Simulation summary

## monoclinic trilithium hexafluoroaluminate (Li3AlF6) (space group C2/m, monoclinic)
HSE06 results
theoretical energy gap: 10.59 eV

## double perovskite barium manganese tungstate, at 600 K
r2SCAN+U results
50% thermal conductivity accumulation frequency at 100 nm grain size: 77 cm-1
90% thermal conductivity accumulation frequency at 100 nm grain size: 356 cm-1

## cubic Ba2MgIrO6 (space group Fm-3m, cubic), at 600 K
r2SCAN results
κph: 3.9 W/m·K
isotopically pure lattice thermal conductivity: 3.9 W/m·K
κph with boundary scattering for 100 nm grains: 3.0 W/m·K
lattice contribution to the thermal diffusivity: 1.3 mm²/s
isochoric heat capacity Cv: 2.95 MJ/(m³ K)
mode-heat-capacity-weighted average anharmonic linewidth as a percentage of frequency: 3.8

## rhombohedral YMgNi4Sn2 (space group R-3m, rhombohedral)
r2SCAN results
real part of the dielectric function at 633 nm: -4.7
imaginary part of the dielectric function at 633 nm: 12

## trigonal Ta2TiSi3C6 (space group P3m1, trigonal), +2% biaxial strain in the (11-20) plane
PET-OMat-S (machine-learned potential) results
strain energy: 11.81 meV per atom
⟨σ∥⟩ (tension positive): 7.645 GPa

## orthorhombic TaNiP2 (space group Pnma, orthorhombic), electron transport
r2SCAN + spin-orbit coupling results
remark: The undoped crystal's own electrons and holes change the coefficient by 10 μV/K or more up to 10²¹ per cm³ at 300 K, up to 10²¹ at 600 K and up to 10²¹ at 900 K, and the second set's often at heavier doping and lower temperature too. Those values, of which some even have their sign reversed, hang on the overlap, and on giving electrons and holes the same relaxation time. r2SCAN can close a real gap
thermoelectric power (TEP) at room temperature with doping of 1e+21 per cubic centimetre: 9 μV K⁻¹

## cobalt triantimonide skutterudite
HSEsol results
E_form: -0.17 eV per atom
measured: formation enthalpy = -16 kcal/mol, or -0.173 eV/atom (single crystal, 298 K)

## monoclinic Ni3Sn4(100) on top of rhombohedral NaRhO2(0001)
r2SCAN+rVV10 results
shortest interfacial contact distance: 1.91 Å